Calculated properties

Calculations on orthorhombic NiSbAs in Pmn21, no. 31 with PBEsol+DMFT yield a γ_el of 3.567 mJ/(mol K²).